Compound & Symmetry & Case & Functional & Remark & Result \\
\hline
Al$_{2}$NiSc$_{3}$C & Fd$\bar{3}$m, cubic & - & DFT-r2SCAN & - & electric field gradient V$_{zz}$ at Sc -4.83 ×10²¹ V/m²; EFG asymmetry (Sc) 0.48; absolute value of eQV_zz/h at the scandium nucleus 25.7 MHz; highest Sc NQR frequency 5.37 MHz; electric field gradient V$_{zz}$ at Ni 2.02 ×10²¹ V/m²; EFG asymmetry (Ni) 0.00 \\
amorphous In81Sn19 oxide & - & - & r2SCAN with HSE06's shift & a learned potential made the glass & optical constant n at 633 nm 2.134 \\
La2IrCu3Sn4 & P-4m2 & - & DFT-r2SCAN & - & unscreened plasma frequency 4.05 eV; root-mean-square Fermi velocity 5.35 ×10⁵ m/s; bulk resistivity × electron mean free path 17.2 ×10⁻¹⁶ Ω m²; minimum unscreened plasma frequency 3.27 eV; maximum plasma frequency 4.39 eV; ρ$_{0λ}$ along the best axis 14.9 ×10⁻¹⁶ Ω m² \\
CaV$_{2}$O$_{9}$P$_{2}$ & Pnma, orthorhombic & 300 K & r2SCAN+U & - & intragranular κ$_{lat}$ along the a axis (grain size 100 nm) 1.9 W m-1 K-1; b-axis lattice thermal conductivity of a single 100 nm grain 2.4 W m-1 K-1; κ$_{L}$ ∥ c (within one 100 nm grain) 1.1 W m-1 K-1 \\
LaYPdAu & Amm2 & - & DFT-r2SCAN & - & resistivity × MFP, worst axis 23.3 ×10⁻¹⁶ Ω m² \\
KPrS$_{2}$O$_{8}$ & P$\bar{1}$, triclinic & (010) surface, top layer O, then O and K & DFT-r2SCAN & - & γ$_{surf}$ 0.3 J/m^2 \\
CaMgSi2O6 & C2/c & O vacancy, site 8f at 0.13 0.1 0.69, in the growth that favours it most & r2SCAN with HSE06 band edges & further charges may be stable & formation energy in the +2 charge state with the Fermi level at the valence band maximum -5.51 eV; formation energy in the +1 charge state with the Fermi level at the valence band maximum -1.64 eV; formation energy in the 0 charge state with the Fermi level at the valence band maximum 1.85 eV \\
hexagonal Sc$_{5}$Ge$_{3}$(0001) grown on trigonal SrZn$_{2}$P$_{2}$(0001) & - & - & r2SCAN+rVV10 & - & minimum distance across the interface d$_{min}$ 2.47 Å; interfacial dipole energy -1.81 eV \\